[SevenNet-l3i5 (machine-learned potential)] Cd₂HgZn₂Se₅ (#160): isotropic shear modulus μ (Hill approximation) = 15.99 GPa, Young's modulus (Voigt–Reuss–Hill average) = 43.15 GPa, C11 = 71.53 GPa, C12 = 35.95 GPa, C13 = 33.02 GPa, C33 = 84.14 GPa